We ran r²SCAN0 on C15 ZrZn2 (space group Fd-3m) and found that its m_spin(Zr) is 0.73 μ_B.
When Zr2Co (space group I4/mcm) is calculated with r²SCANh, the m_spin(Zr) is 0.06 μ_B and the m_spin(Co) is 1.49 μ_B.